[r²SCAN+rVV10] ordered Mg₀.₇₅Hg₀.₂₅Te(110) (P-43m), Mg₂Te₂ termination above MgHgTe₂, from the bulk band edges: CBM depth below vacuum = 4.22 eV